## Fe2Co5Ni (I4/mmm)
r2SCAN results
interband ε2 at 3 eV: 16
interband ε2 at 5 eV: 4.7

## Pd2Cu2Sb (R-3m)
r2SCAN results
interband ε2 at 0.5 eV: 35
interband ε2 at 0.75 eV: 27
interband ε2 at 1 eV: 16
interband ε2 at 1.25 eV: 12
interband ε2 at 1.5 eV: 9.4
interband ε2 at 2 eV: 7.3